Computed values

Task: estimate the r2SCAN meta-GGA result for HgPbO3 in R3c, No. 161.
Answer: total spin moment per formula unit 0.00 μB

Q: What does SCAN give for CoRu2Si in F-43m, No. 216 (remark: another spin order may be lower)?
A: The net moment per formula unit is 4.00 μB.